r²SCAN predicts that BaPdAs [No. 187] has a K0 of 65 GPa.